DFT results

Q: What does r2SCAN give for MgHf2O5 [Cmcm]?
A: The net magnetization is 0.00 μB per atom.

Task: estimate the r²SCAN+rVV10 result for Zr$_{4}$BaS$_{8}$ [R$\bar{3}$m, no. 166].
Answer: net magnetization 0.00 μB per atom

Task: estimate the r2SCAN result for AcInO3 [Pnma].
Answer: net magnetization 0.00 μB per atom

Q: What does r2SCAN give for Mo$_{2}$GdNaO$_{8}$ [I$\bar{4}$, no. 82]?
A: The net magnetization is 0.58 μB per atom.

Q: What does r2SCAN give for tetragonal Al3AgPr [No. 107] (remark: doubtful: the cell isn't fully relaxed)?
A: The net magnetization is 0.49 μB per atom.

Q: What does r²SCAN0 give for Lu$_{2}$CaO$_{4}$ [Pnma, no. 62]?
A: The net magnetization is 0.00 μB per atom.

Task: estimate the r2SCAN result for Ag$_{2}$NpO$_{10}$P$_{2}$ [C2/m, no. 12].
Answer: net magnetization 0.07 μB per atom

Task: estimate the PBEsol result for InCo$_{6}$Ni [P4/mmm, no. 123] (on the lattice of NiCo6Al).
Answer: net magnetization 1.12 μB per atom

Q: What does r²SCAN+U+rVV10 give for VAu$_{2}$Br$_{6}$ [C2/c, no. 15]?
A: The net magnetization is 0.12 μB per atom.

Task: estimate the r²SCAN+rVV10 result for Sr$_{8}$As$_{5}$Cl [I$\bar{4}$, no. 82].
Answer: net magnetization 0.00 μB per atom

Q: What does WC give for NiTa$_{3}$ [Pm$\bar{3}$n, no. 223] (on the lattice of Ta3Pd)?
A: The net magnetization is 0.00 μB per atom.

Q: What does r2SCAN give for In$_{3}$N [Pm$\bar{3}$m, no. 221]?
A: The net magnetization is 0.00 μB per atom.

Q: What does r2SCAN give for CoSr$_{4}$N$_{3}$ [P2/m, no. 10] (remark: the magnetic order is undecided)?
A: The net magnetization is 0.00 μB per atom.

Task: estimate the r²SCAN+U result for TiWO5 [P4/n].
Answer: net magnetization 0.00 μB per atom

Q: What does HSE06 give for the CuPtFe (100) surface [Imm2, no. 44] (6.7 Å film)?
A: The net magnetization is 1.26 μB per atom.

Task: estimate the r2SCAN result for Cu$_{2}$La$_{2}$O$_{5}$ [P4$_{2}$/m, no. 84].
Answer: net magnetization 0.00 μB per atom

Task: estimate the r²SCAN+U+rVV10 result for WTl$_{2}$CsCl$_{8}$ [P2/m, no. 10].
Answer: net magnetization 0.00 μB per atom

Task: estimate the PBE+D3 result for FeLa$_{4}$Sb$_{2}$S$_{10}$ [Pbcm, no. 57].
Answer: net magnetization 0.24 μB per atom

Q: What does r²SCAN+U give for Li3VCl6 [C2]?
A: The net magnetization is 0.20 μB per atom.

Q: What does PBE0 give for VOCl [Pmmn, no. 59] (remark: in its own antiferromagnetic order)?
A: The net magnetization is 0.00 μB per atom.

Task: estimate the r2SCAN result for SnCrCuSe$_{4}$ [Imma, no. 74].
Answer: net magnetization 0.00 μB per atom

Q: What does r2SCAN give for Zr$_{2}$Mg$_{3}$O$_{7}$ [Cmcm, no. 63]?
A: The net magnetization is 0.00 μB per atom.

Q: What does r²SCAN+SOC give for AlCr [Pm$\bar{3}$m, no. 221] (remark: not the ground state)?
A: The net magnetization is 1.44 μB per atom.

Task: estimate the PBEsol result for Fe$_{4}$YSi$_{2}$ [Pnnm, no. 58] (remark: the magnetic order is undecided).
Answer: net magnetization 0.00 μB per atom